Crystal; Symmetry; Case; experiment; Functional; Remark; Result
Mg₂Au₃TaO₆; C2/m, monoclinic; -; -; DFT-HSE06; -; magnetic moment per atom 0.0 μB per atom
ordered ZnSe₀.₇₅Te₀.₂₅; R3m, rhombohedral; -; -; BEEF-vdW; -; "directionally averaged hole effective mass (harmonic mean) 0.221 mₑ; VRH shear modulus G 24.49 GPa; VRH Young's modulus 63.01 GPa; elastic tensor component C11 87.00 GPa; elastic tensor component C12 32.34 GPa"
RbY₂TlSe₄; P6̄m2, hexagonal; +2% biaxial strain parallel to (112̄0), zero out-of-plane strain; -; r²SCANh; -; computed E_gap 2.7 eV
scheelite-type LiBiF₄; -; electron carriers; -; HSE06 + SOC; -; "Seebeck coefficient (1e+18 cm⁻³ doping, 300 K) -763 uV/K; Seebeck coefficient (1e+19 cm⁻³ doping, 300 K) -564 uV/K; Seebeck coefficient (1e+20 cm⁻³ doping, 300 K) -366 uV/K; Seebeck coefficient (1e+21 cm⁻³ doping, 300 K) -170 uV/K"
non-crystalline titanium niobium lead lanthanum oxide (Nb/(Ti+Nb+Pb+La) = 0.22, Pb/(Ti+Nb+Pb+La) = 0.22, La/(Ti+Nb+Pb+La) = 0.18); -; -; -; r²SCAN+rVV10; a learned potential made the glass; "volumetric mass density 5.612 g/cm³; Young's modulus 70.233 GPa; cation coordination number (mean) 5.807; average bond distance 2.190 Å; ΔE_form -2.991 eV atom⁻¹"
KHgSb; P6₃/mmc, hexagonal; holes; -; r²SCAN + SOC; The undoped crystal's own electrons and holes change the coefficient by 10 μV/K or more up to 10¹⁸ per cm³ at 300 K, up to 10²⁰ at 600 K and up to 10²⁰ at 900 K, and the second set's often at heavier doping and lower temperature too. Those values, of which some even have their sign reversed, hang on the gap, and on giving electrons and holes the same relaxation time. r2SCAN usually makes a gap too narrow. HSE06 gives these bands a gap of 0.29 eV; "maximum power factor per unit relaxation time (PF/τ) at 300 K 10 ×10¹⁰ W/(m K² s); maximum power factor per unit relaxation time (PF/τ) at 600 K 21 ×10¹⁰ W/(m K² s); maximum power factor per unit relaxation time (PF/τ) at 900 K 37 ×10¹⁰ W/(m K² s)"
rhombohedral RbYS₂(112̄0)/hexagonal CdSe(112̄0) heterojunction; -; -; -; r²SCAN+rVV10 with HSE06 band edges; -; "VBO (RbYS₂ − CdSe) -0.447 eV; CBO (RbYS₂ − CdSe) 1.32 eV"
SmOF; R-3m; O vacancy; -; DD-RSH-CAM; "further charges may be stable; 4f levels left out"; "ε(1+/2+) − Ev 5.32 eV; Ec − ε(1+/2+) 2.67 eV; ε(0/1+) − Ev 5.77 eV; donor ionization energy (0/1+) 2.23 eV; acceptor ionization energy (1-/0) 6.80 eV; Ec − ε(1-/0) 1.20 eV"
CH₃N₅OZn; Pbcm, orthorhombic; -; -; r²SCAN+rVV10; -; "valence-band density-of-states effective mass 5.2 mₑ; valence band effective density of states Nv at 300 K 3e+20 cm^-3; ΔE(VB1–VB2) 0.00 eV"
NiCuZnGa; P4mm, tetragonal; -; -; DFT-r2SCAN; -; DOS(EF) 0.33 per eV per atom
GdLu2H3O3; Pnma; -; -; DFT-r2SCAN; -; "ρ_calc 8.53 g/cm³; energy above the lowest-energy combination of other phases 13 meV atom⁻¹; energy of cohesion 5.57 eV atom⁻¹"
caesium perrhenate; Pnma, orthorhombic; -; density 4.99 g/cm³ (orthorhombic H0_4); r²SCAN+rVV10; -; "ρ_calc 5.46 g/cm³; energy above the lowest-energy combination of other phases -194 meV atom⁻¹; energy of cohesion 5.37 eV atom⁻¹"
barium hexafluorostannate; Fm3̄m, cubic; (111) biaxial strain, ε = +0.8%; -; DFT (LDA); -; CBM effective mass 0.72 mₑ
Ca₂AgF₆; P4₂/mnm, tetragonal; -; -; DFT-r2SCAN; -; "pressure derivative of the band gap 10.9 meV/GPa; computed ∂Eg/∂(ln V) -0.80 eV; computed volume deformation potential of the minimum direct band gap -0.78 eV; normalized volume derivative of the magnetic moment, (V/M)(dM/dV) 0.06; bulk modulus of elasticity 73.4 GPa"
WPt₆Ni; P4/mmm, tetragonal; Ir_Pt defect (next to 8 Pt and 4 W), 1/24 substitution; -; DFT-HSE06; -; "N(E) within ~0.4 eV of EF 0.482 states/eV per atom; spin polarization near the Fermi level -14.72 %; total spin magnetic moment of the cell 5.486 μ_B; maximum local spin moment 1.038 μ_B"
Zr2TiPd; P4/mmm; -; -; DFT-r2SCAN; -; "zz component of the Zr electric-field-gradient tensor in its principal axis system 0.80 ×10²¹ V/m²; Zr quadrupolar asymmetry parameter ηQ 0.00; size of the Zr NMR quadrupolar coupling CQ 3.40 MHz; highest pure quadrupole resonance frequency of zirconium 1.02 MHz; zz component of the Ti electric-field-gradient tensor in its principal axis system 4.68 ×10²¹ V/m²; Ti quadrupolar asymmetry parameter ηQ 0.00"
layered perovskite RbLaNb₂O₇; Imma, orthorhombic; -; -; r²SCAN + SOC; -; Eg (r2SCAN+SOC) 2.42 eV
hexagonal AuSn(101̄0)/monoclinic MgMoO₄(110) interface; -; -; -; r²SCAN+rVV10; -; "shortest distance across the interface 2.36 Å; interfacial dipole shift 0.54 eV"
CeOs₂Si₂; I4/mmm, tetragonal; -; -; DFT-HSE06; -; computed E_gap 0.0 eV
Co₃Ga; -; (100) slab, roughly 7 Å in thickness, outermost Ga sites occupied by Al; -; DFT-r2SCAN; doubtful; E_vac − EF 4.5 eV
Cu5AuIn2; I4/mmm; -; -; PET-OMAD-S (machine-learned potential); -; K0 120 GPa
BaLaMn₂O₅; P4/mmm, tetragonal; -; -; DFT-HSE06; -; computed E_gap 0.0 eV
AlV₂Se₄; P2₁/m, monoclinic; -; -; r²SCAN+rVV10; the magnetic order is undecided; magnetic moment per atom 0.3 μB per atom
O; P42/mnm; -; -; DFT-HSE06; -; computed E_gap 4.5 eV